Simulation summary

Within DFT-r2SCAN, Ti6MnP2 (space group P-62m) is found to have a shear modulus of elasticity of 85.9 GPa, a Young's modulus of 215 GPa, a transverse contraction ratio of 0.25, a density ρ of 4.98 g/cm3, a hydrostatic bulk modulus of 139 GPa and a universal anisotropy of 0.23.
The (102) surface of stannite Cu2ZnGeS4 (space group I-42m) was studied in DFT-r2SCAN, where its γ_surf equals 0.57 J m-2.
Within r2SCAN+rVV10, ordered SrTe0.5Se0.5 (space group R-3m) is found to have a hull distance of 17 meV/atom, a cohesive energy of 4.47 eV/atom, a density ρ of 4.72 g/cm3 and a DFT+SOC formation energy of -2.192 eV/atom.
A neutral Ag vacancy in BaAgF6 (space group P-1) (Ag-rich) was studied in DFT-r2SCAN, where its defect formation energy (no ionic relaxation) equals 9.00 eV and its total magnetic moment change ΔM equals 1 Bohr magnetons.
Within DFT-r2SCAN, Mg2As (space group I4/mmm) is found to have a visible light transmittance of a 10 nm film of 19 %, a width of the photon-energy range with hyperbolic dispersion of 0.07 eV and an average interband ε₂ between 800 and 2500 nm of 1.2.
C15H11BrO (space group P-1) was studied in r2SCAN+rVV10, where its minimum carbon–hydrogen bond distance d_min equals 1.08 Å, its minimum carbon–oxygen bond distance d_min equals 1.23 Å, its minimum C–C interatomic distance equals 1.35 Å and its minimum carbon–bromine bond distance d_min equals 1.91 Å.
S vacancy in CsDyS4 (space group P4/nbm) was studied in DD-RSH-CAM (remark: 4f levels left out), where its charge-state transition level (0/-2) referenced to the VBM equals 2.02 eV and its charge-state transition level (0/-2) under the CBM equals 0.52 eV.
Within DFT-r2SCAN, NaGd(SeO4)2 (space group P-1) is found to have a density of states effective mass for electrons of 1.9 m₀, a Nc at 300 K of 6.3e+19 cm⁻³, an energy distance to the next-lowest conduction band with the same spin orientation of 0.01 eV, an energy offset to the CBM of the other spin channel of 0.04 eV, an effective mass (holes) of 6.8 m₀ and a valence-band density-of-states effective mass of 7.6 m₀.
CsGdAuTe3 (space group Cmcm) was studied in r2SCAN+rVV10, where its principal component of the electric field gradient at the cesium site equals 4.91 ×10²¹ V/m², its asymmetry parameter η of the Cs EFG tensor equals 0.46, its size of the Cs NMR quadrupolar coupling CQ equals 0.407 MHz, its highest nuclear quadrupole resonance frequency of cesium equals 0.085 MHz, its principal component of the electric field gradient at the gadolinium site equals -6.14 ×10²¹ V/m² and its asymmetry parameter η of the Gd EFG tensor equals 0.69.
Within DFT-HSE06, Mg2Te3O8 (space group C2/c) is found to have a theoretical min. direct gap of 4.96 eV, a theoretical band gap including spin-orbit coupling of 4.90 eV, a density ρ of 4.84 g/cm3 and an energy relative to the most stable decomposition products of -28 meV/atom.
Within r2SCAN+D3(BJ), Rb2P5N (space group Fmmm) (remark: doubtful) is found to have an average ε∞ of 5.234 and a n∞ (orientational average) of 2.288.
Li2AlO(BO3) (space group P2_1/c) (at 300 K) was studied in DFT-r2SCAN, where its frequency at which the normalised accumulated lattice thermal conductivity for 100 nm crystallites reaches 50% equals 89 cm^-1 and its frequency at which the normalised accumulated lattice thermal conductivity for 100 nm crystallites reaches 90% equals 226 cm^-1.